When RbKS (rubidium potassium sulfide) [Pnma] is calculated with HSE, the unit cell volume (12 atoms) is 394.4 Å³. When tantalum disulfide (TaS2) [R-3m] is calculated with rev-vdW-DF2, the unit cell volume (hexagonal axes) is 348.0 Å³ and the number of atoms in the cell is 18. We ran r²SCAN on alpha-AgGaO2 [R-3m] and found that its unit cell volume (hexagonal axes, 12 atoms) is 143.6 Å³ and its volume per atom is 11.97 Å³. We ran r²SCAN on LaRhB (lanthanum rhodium boride) [R3m] and found that its unit cell volume (hexagonal axes) is 162.6 Å³ and its number of atoms in the cell is 9.